We ran HSE06 + spin-orbit coupling on the interface of InAs with In0.3125Al0.6875Sb on GaSb(001) and found that its conduction band step from InAs to In0.3125Al0.6875Sb is 1.40 eV, its valence band step from In0.3125Al0.6875Sb to InAs is -0.438 eV, its calculated band gap Eg of InAs is 0.263 eV and its calculated band gap Eg of In0.3125Al0.6875Sb is 1.22 eV.

We ran r²SCAN+rVV10 on hexagonal PdTe(0001) on an A15 Nb3Au(111) substrate and found that its shortest nearest-neighbor distance across the interface is 2.78 Å.

We ran r²SCAN+rVV10 on amorphous 46Nb2O5–54TiO2 (mol%) (remark: a learned potential made the glass; this method failed its lab check; its conductivities tend to be low) and found that its 600 K thermal conductivity by the Allen-Feldman (AF) method is 1.08 W m⁻¹ K⁻¹.

When SrZn(CO3)2 in R-3 is calculated with r²SCAN, the optical permittivity ε_opt is 2.84, the ε_ion is 8.58, the refractive index is 1.69, the Δn is 0.193, the sub-gap reflectivity R is 0.065 and the high-frequency polarizability α∞ is 10.5 Å³ per formula unit.

We ran r²SCAN on Ca2PdSn2 in P4/mbm and found that its average partial charge on calcium by Bader partitioning is 1.35 e, its average partial charge on palladium by Bader partitioning is -0.89 e and its average partial charge on tin by Bader partitioning is -0.90 e.

We ran r²SCAN on AlMo2V2 in C2/m and found that its bulk resistivity times mean free path along the axis where the product is largest is 20.3 ×10⁻¹⁶ Ω m².

When RbKBrI in P4/mmm is calculated with PET-OMat-S+D3(BJ) (machine-learned potential) (remark: without LO-TO splitting), the highest phonon wavenumber at q = 0 (without LO–TO splitting) is 117 cm⁻¹.

In the lab, Bi4Ta2O11 (phase not stated) shows a density of 9.306 g/cm³ (from XRD lattice parameters). When Bi4Ta2O11 in P-1 is calculated with r²SCAN, the unit-cell edge length a is 6.614 Å, the b is 7.678 Å, the length of lattice vector c is 9.933 Å, the crystallographic density Dx is 9.216 g/cc and the mean distance to the closest neighbouring atom is 2.048 Å.

We ran r²SCAN+rVV10 on YTe2 in P4/nmm and found that its net spin moment is 0.00 μB per atom.

We ran r²SCAN on Pd4La3 in R-3 and found that its nearest-neighbour Pd–Pd distance is 2.91 Å and its NN La–Pd separation is 2.93 Å.

When CoBaTeO6 in C2 (temperature: 600 K) is calculated with r²SCAN+U, the κL along a is 3.8 W m⁻¹ K⁻¹, the b-direction phonon thermal conductivity kph is 3.2 W m⁻¹ K⁻¹ and the κL along c is 2.1 W m⁻¹ K⁻¹.

We ran the Bethe-Salpeter equation (on r²SCAN's bands) on SmMg2H7 in P41212 and found that its Eb^BSE (lowest singlet exciton) is 0.285 eV, its exciton singlet–triplet splitting is 62.7 meV, its f_osc (first bright exciton, optimal polarization) is 0.6 per nm³, its total oscillator strength per unit volume of the lowest-energy bright exciton is 0.20 per nm³, its E(first non-dark singlet) − E(S1) is 12 meV and its energy of the first bright exciton relative to the lowest singlet exciton is 12 meV.

We ran r²SCAN on PaPtNaSe3 in Cmcm and found that its NN Pt–Se separation is 2.52 Å, its NN Pa–Se separation is 2.85 Å and its NN Na–Se separation is 3.10 Å.

When C14H6CaCuN2O8 in P21/c is calculated with r²SCAN+rVV10, the Cu local moment is 0.66 Bohr magnetons and the N local moment is 0.05 Bohr magnetons.

When CrSe2 in P63/mmc is calculated with r²SCAN+rVV10, the electron effective mass in the ab plane is 0.99 m0 and the electron mass parallel to the c-axis is 3.4 m0.

We ran r²SCAN on MgTlF3 in Pm-3m (at 2 GPa) and found that its total (electronic + ionic) dielectric constant is 13.7.